Calculations on GaTlLi2S4 [#82] with r²SCAN yield an energy of formation of -0.98 eV per atom.